Simulation summary

## Mo2NbTa2 (#12)
r2SCAN results
reflectance (450 nm): 56 %
reflectance (550 nm): 55 %
reflectance (633 nm): 57 %
reflectance (650 nm): 58 %

## Br6CaInRb (#163)
r2SCAN+rVV10 results
electron mass (in the ab plane): 0.84 m_e
electron mass (along c): 1.4 m_e

## Am6MnS14Si2 (#143)
r2SCAN results
states at Fermi level with spin-orbit coupling: 0.89 per eV per atom

## Au5Mg4Ti (#47)
r2SCAN results
sizes of spin moments (with spin-orbit coupling, Ti): 0.82 μB